Simulation summary

| crystal | symmetry | functional | result |
|---|---|---|---|
| CaBe2Zn2P3 | R-3m | r²SCAN | unit-cell volume (hexagonal axes, 24 atoms) 401.8 Å³ |
| Cd3SnTe4 | #221 | GGA-PBEsol | unit-cell volume (Z = 1) 222.7 Å³ |
| LiGaGe | #186 | r²SCAN+rVV10 | unit-cell volume (6 atoms) 101.2 Å³; volume per atom 16.87 Å³ |
| ScPd4Zn5 | P4/mmm | r²SCAN | unit-cell volume 147.6 Å³; number of atoms in the cell 10 |